Calculated properties

When ordered SrSe₀.₈Te₀.₂ (Immm) is calculated with r2SCAN meta-GGA, the unit-cell volume is 644.7 Å³ and the number of atoms in the cell is 20.